Simulation summary

Calculations on lanthanum tritelluride (#63) with rev-vdW-DF2 yield a depth of the highest occupied state below the vacuum level in an isolated layer of 5.25 eV, a vacuum-level shift from one side of a freestanding layer to the other of 0.00 eV, a theoretical bandgap difference ΔEg (isolated layer minus bulk crystal) of 0.00 eV and a net magnetic moment per unit area of a freestanding monolayer of 0 μB per nm².